Computed values

r2SCAN+U+rVV10 gives caesium nickel bromide(101̄1) surface (P6₃/mmc, No. 194) (0.5 Br (out of 2 Br) termination above a half-occupied layer of Ni, 1.5 Br (out of 2 Br) and CsBr) a sphere-integrated magnetic moment of the topmost nickel atoms of 1.63 Bohr magnetons.